At the rVV10+SOC level, trigonal Mn<sub>2</sub>Ga<sub>2</sub>Se<sub>5</sub> (space group P-3m1) (remark: not the ground state) shows an electronic density of states near the Fermi level (within about 0.2 eV) of 0.260 states/eV per atom, a maximum site-projected spin moment of 4.165 μ_B and a maximum absolute local orbital moment of 0.019 μ_B. According to DFT-r2SCAN, monoclinic Nb<sub>2</sub>NiBi (space group P2<sub>1</sub>/m) (-0.5% biaxial strain in the (010) plane) has an electronic density of states near the Fermi level (within about 0.2 eV) of 0.797 states/eV per atom, an energy relative to the unstrained structure of 0.247 meV atom⁻¹ and a mean in-plane stress (negative in compression) of -0.541 GPa.